Calculations on Ag vacancy in La3AgSiSe7 (space group P63) (in the growth that favours it most) with r2SCAN with HSE06 band edges yield a defect formation energy at mid-gap of -0.12 eV.
With r2SCAN with HSE06 band edges, we obtain for a vacancy on the O sublattice in HfSnSi2O7 (space group C2, No. 5) (4c site (0.14, 0.19, 0.26), most favorable growth conditions for this defect) a defect formation energy at mid-gap of 2.90 eV.
With r2SCAN with HSE06 band edges, we obtain for C on N's site in InAlN2 (space group Pmc21) (site 2a at 0 0.19 0.59, in equilibrium with the phases into which the crystal would decompose) a defect formation energy at mid-gap of 3.70 eV.
With r2SCAN with HSE06 band edges, we obtain for Al at the Ge position in Ag8GeS6 (space group Pna21, No. 33) (optimal growth conditions for forming the defect) a defect formation energy at mid-gap of 0.16 eV.
With r2SCAN+rVV10 with HSE06 band edges, we obtain for Mg at the Mo position in 2H-MoS2 (optimal growth conditions for forming the defect) (remark: further charges may be stable) a defect formation energy at mid-gap of 3.52 eV.
Calculations on La at the Hg position in Mg4HgS5 (space group R3m, No. 160) (optimal growth conditions for forming the defect) with r2SCAN with HSE06 band edges (remark: further charges may be stable) yield a defect formation energy at mid-gap of 1.39 eV.
Calculations on Br at the Se position in Cu3PSe4 (space group I-42m, No. 121) (optimal growth conditions for forming the defect) with r2SCAN with HSE06 band edges (remark: further charges may be stable) yield a defect formation energy at mid-gap of 1.40 eV.
Calculations on As on S's site in Th2S5 (space group Pbcn) (site 8d at 0.1 0.4 0.15, in the growth that favours it most) with r2SCAN with HSE06 band edges (remark: further charges may be stable) yield a defect formation energy at mid-gap of 1.27 eV.
With r2SCAN+rVV10 with HSE06 band edges, we obtain for F at the Se position in tetradymite-type Bi2TeSe2 (optimal growth conditions for forming the defect) (remark: further charges may be stable) a defect formation energy at mid-gap of 0.57 eV.
Calculations on a vacancy on the Al sublattice in AgHg2AlS4 (space group I-42m, No. 121) (optimal growth conditions for forming the defect) with r2SCAN with HSE06 band edges (remark: further charges may be stable) yield a defect formation energy at mid-gap of 1.72 eV.
Calculations on Nd at the In position in CuIn3P2Te2 (space group P-4m2, No. 115) (Wyckoff 2f, x = 0.5, y = 0.5, z = 0.26, most favourable chemical potentials for this defect) with r2SCAN+rVV10 with HSE06 band edges yield a defect formation energy at mid-gap of 1.77 eV.
Calculations on a vacancy on the O sublattice in cordierite (Mg2Al4Si5O18) (Wyckoff position 16m at (0.08, 0.06, 0.15), chemical-potential limit giving the lowest defect formation energy) with r2SCAN with HSE06 band edges yield a defect formation energy at mid-gap of 1.76 eV.
Calculations on Si at the Al position in GaAlTe3 (space group Cc, No. 9) (optimal growth conditions for forming the defect) with r2SCAN+rVV10 with HSE06 band edges yield a defect formation energy at mid-gap of 0.80 eV.
Calculations on a vacancy on the O sublattice in La2AgP2O (space group C2/m, No. 12) (optimal growth conditions for forming the defect) with r2SCAN with HSE06 band edges (remark: further charges may be stable) yield a defect formation energy at mid-gap of 1.93 eV.
With r2SCAN with HSE06 band edges, we obtain for Ca on Pt's site in Ca2Pt3O8 (space group R-3m) (in equilibrium with the phases into which the crystal would decompose) (remark: further charges may be stable) a defect formation energy at mid-gap of 1.54 eV.
With r2SCAN+rVV10 with HSE06 band edges, we obtain for Sn on As's site in CsCdAsSe3 (space group P21/c) (in the growth that favours it most) a defect formation energy at mid-gap of 0.64 eV.
With r2SCAN with HSE06 band edges, we obtain for K at the Ba position in Ba(BF4)2 (space group C2/m, No. 12) (optimal growth conditions for forming the defect) (remark: further charges may be stable) a defect formation energy at mid-gap of -2.05 eV.
With r2SCAN with HSE06 band edges, we obtain for Be at the B position in Mg3BN3 (space group P4/mmm, No. 123) (optimal growth conditions for forming the defect) a defect formation energy at mid-gap of 0.60 eV.
Calculations on Sb at the Sn position in HfNiSn half-Heusler (optimal growth conditions for forming the defect) with r2SCAN with HSE06 band edges (remark: further charges may be stable; Its formation energy is below zero at every Fermi level, so either the crystal takes up this defect in bulk, or a competing phase that would limit it isn't listed) yield a defect formation energy at mid-gap of -0.58 eV.
With r2SCAN with HSE06 band edges, we obtain for H at an interstitial site in Cu2O3 (space group Fdd2, No. 43) (μi fixed by the host's decomposition phases) (remark: further charges may be stable) a defect formation energy at mid-gap of -0.26 eV.
Calculations on a vacancy on the O sublattice in Pd(NO3)2 (space group P21/c, No. 14) (Wyckoff position 4e at (0.33, 0.19, 0.96), chemical potentials fixed by the host's decomposition products) with r2SCAN+rVV10 with HSE06 band edges yield a defect formation energy at mid-gap of 0.74 eV.
Calculations on Ge at the As position in Sr2Zn2As3 (space group C2/m, No. 12) (4i, frac. coords. 0.11 0 0.96, growth conditions minimizing the defect's E_form) with r2SCAN with HSE06 band edges yield a defect formation energy at mid-gap of 1.10 eV.
Calculations on a vacancy on the O sublattice in BaSi2O2N2 (space group Pbcn, No. 60) (optimal growth conditions for forming the defect) with r2SCAN with HSE06 band edges (remark: further charges may be stable) yield a defect formation energy at mid-gap of 0.68 eV.
Calculations on N at the O position in BaSr2O3 (space group P-3m1, No. 164) (Wyckoff 2d, x = 1/3, y = 2/3, z = 0.82, chemical potentials most favourable to this defect) with r2SCAN with HSE06 band edges (remark: further charges may be stable) yield a defect formation energy at mid-gap of 1.29 eV.
Calculations on a Ga-on-Ge antisite in MgGa2GeN4 (space group I-42m, No. 121) (optimal growth conditions for forming the defect) with r2SCAN with HSE06 band edges (remark: further charges may be stable) yield a defect formation energy at mid-gap of 0.98 eV.
Calculations on a vacancy on the Sc sublattice in SrSc2F8 (space group C2/m, No. 12) (optimal growth conditions for forming the defect) with r2SCAN with HSE06 band edges (remark: further charges may be stable) yield a defect formation energy at mid-gap of -0.64 eV.
With r2SCAN with HSE06 band edges, we obtain for Tm at the In position in ε-In2S3 (optimal growth conditions for forming the defect) a defect formation energy at mid-gap of 0.31 eV.
Calculations on N on O's site in Y6TeO12 (space group R-3) (site 18f at 0.04 0.18 0.89, in the growth that favours it most) with r2SCAN with HSE06 band edges yield a defect formation energy at mid-gap of 3.45 eV.
Calculations on a vacancy on the Y sublattice in double perovskite Sr2YTaO6 (optimal growth conditions for forming the defect) with r2SCAN with HSE06 band edges yield a defect formation energy at mid-gap of 0.95 eV.
With r2SCAN with HSE06 band edges, we obtain for Ni at the Mg position in MgAl2SiN4 (space group I-42m, No. 121) (optimal growth conditions for forming the defect) a defect formation energy at mid-gap of 1.20 eV.
With r2SCAN with HSE06 band edges, we obtain for interstitial Zn in β-Si3N4 (space group P63/m) (in the growth that favours it most) a defect formation energy at mid-gap of 4.07 eV.
Calculations on Cu vacancy in AgCuO2 (space group C2/m) (in equilibrium with the phases into which the crystal would decompose) with r2SCAN with HSE06 band edges yield a defect formation energy at mid-gap of 3.19 eV.